Compound & Space group & Functional & Result \\
\hline
MgAl2C2 & P63/mmc & DFT (r2SCAN) & unit cell volume (Z = 2) 116.4 Å³ \\
K2CaZn2Te4 & C2/m & r2SCANh & unit cell volume 591.3 Å³; number of atoms in the cell 18 \\
BaNiC & P21/m & DFT (r2SCAN) & unit cell volume (Z = 4) 251.8 Å³ \\
K2Li2SeS & Imma & vdW-DF-cx & unit cell volume 552.9 Å³; number of formula units Z 4 \\
dinickel phosphide & P-62m & DFT (LDA) & unit cell volume 94.23 Å³; number of atoms in the cell 9; volume per atom 10.47 Å³ \\
Sr5As2OS & P4/mmm & r2SCAN+rVV10 & unit cell volume (9 atoms) 250.9 Å³; volume per atom 27.88 Å³ \\
ordered Sr0.5Ca0.5O3 & Pm-3 & DFT-PBE & unit cell volume (8 atoms) 101.8 Å³ \\
V2TiTa2C5 & R3m & rMS-RPBEl & unit cell volume (hexagonal axes) 303.6 Å³; number of atoms in the cell 30 \\
Cr2V2O7 & P-1 & r2SCAN+U & unit cell volume 218.9 Å³; number of atoms in the cell 22 \\
ZrMoSi2 & Pmc21 & DFT (LDA) & unit cell volume 122.5 Å³; number of atoms in the cell 8; volume per atom 15.32 Å³ \\
BaSrPt2Ga2Sn4 & Amm2 & PET-OMat-S (machine-learned potential) & unit cell volume 508.5 Å³; number of atoms in the cell 20; volume per atom 25.43 Å³ \\
BaCaMg4Bi4 & Cmmm & hybrid DFT (HSE06) & unit cell volume 621.0 Å³; number of formula units Z 2 \\
Li3Hg & Fm-3m & DFT-PBEsol & unit cell volume 273.4 Å³; number of atoms in the cell 16 \\
stannite-type copper zinc germanium sulfide & - & PET-OMAD-S (machine-learned potential) & unit cell volume 290.7 Å³; number of formula units Z 2; volume per atom 18.17 Å³ \\
AlB & R3m & r2SCAN+rVV10 & unit cell volume (hexagonal axes) 132.8 Å³; number of formula units Z 6 \\
Y2Mg2O5 & P-3m1 & DFT (r2SCAN) & unit cell volume 226.4 Å³; number of atoms in the cell 18; volume per atom 12.58 Å³ \\
Y2Cr2S5 & P21/c & r2SCAN+rVV10 & unit cell volume (Z = 4) 717.1 Å³; volume per atom 19.92 Å³ \\
LiCaSeCl & R3m & DFT-PBEsol & unit cell volume (hexagonal axes) 351.6 Å³; number of atoms in the cell 12 \\
LiGeN & P3m1 & vdW-DF-cx & unit cell volume (Z = 1) 36.24 Å³; volume per atom 12.08 Å³ \\
Cu2CdGeS3Se & Cm & PET-OMat-S (machine-learned potential) & unit cell volume 337.8 Å³; number of atoms in the cell 16 \\
12R-Ba4ZrRu3O12 & - & DFT (r2SCAN) & unit cell volume (hexagonal axes, 60 atoms) 842.4 Å³; volume per atom 14.04 Å³ \\
Pd4Al & P213 & EAM (force field) & unit cell volume (20 atoms) 307.1 Å³ \\
PbSi5C6 & P3m1 & DFT-PBEsol & unit cell volume (Z = 1) 137.7 Å³; volume per atom 11.47 Å³ \\
ZrTaB4 & Immm & optB88-vdW & unit cell volume (12 atoms) 117.4 Å³; volume per atom 9.787 Å³ \\
CoNi2Ge2 & C2/m & DFT (r2SCAN) & unit cell volume (Z = 2) 126.7 Å³ \\
Li2H2SeO5 & P21 & MACE-MPA-0 (machine-learned potential) & unit cell volume 240.8 Å³; number of atoms in the cell 20 \\
NaAlHfO4 & I-4 & hybrid DFT (HSE06) & unit cell volume (14 atoms) 229.2 Å³; volume per atom 16.37 Å³ \\
CuScI3Br & Cm & PBE+D3(BJ) & unit cell volume (Z = 2) 369.9 Å³ \\
CoNi2Rh3Al6 & Pm & hybrid DFT (HSE06) & unit cell volume 150.8 Å³; number of atoms in the cell 12 \\
LaPd2Si3 & P6/mmm & PET-OMat-S (machine-learned potential) & unit cell volume 105.2 Å³; number of formula units Z 1; volume per atom 17.53 Å³ \\
Cd3ZnS3Te & P3m1 & N12 & unit cell volume 204.5 Å³; number of formula units Z 1 \\
Zr4Ir3 & R-3m & DFT (r2SCAN) & unit cell volume (hexagonal axes, 21 atoms) 411.4 Å³; volume per atom 19.59 Å³ \\